Calculated properties

C24H32N10NiO10 [P-1]
functional: r2SCAN+rVV10
other spins edge below the valence band top: 0.07 eV
other spins edge above the conduction band bottom: 0.00 eV

SrRuO4Cl [P-1]
functional: r2SCAN
other spins edge below the valence band top: 1.13 eV
other spins edge above the conduction band bottom: 0.24 eV

SrEuTcH6 [F-43m]
functional: r2SCAN
other spins edge below the valence band top: 0.61 eV
other spins edge above the conduction band bottom: 1.75 eV